Calculations on LuCd2TaO6 [R3] with r2SCANh yield a unit cell volume (hexagonal axes) of 392.1 Å³ and a number of atoms in the cell of 30.

With r2SCAN+rVV10, we obtain for NaSH [R3m, rhombohedral] a unit cell volume (hexagonal axes) of 147.6 Å³ and a number of atoms in the cell of 9.

With r²SCAN, we obtain for intermetallic MgPd6Zn5 [Cmmm, orthorhombic] a volume of the unit cell (24 atoms) of 339.8 Å³.

Calculations on In3Ga2P2Sb3 [C2, monoclinic] with r²SCAN yield a cell volume of 571.4 Å³ and a number of atoms in the cell of 20.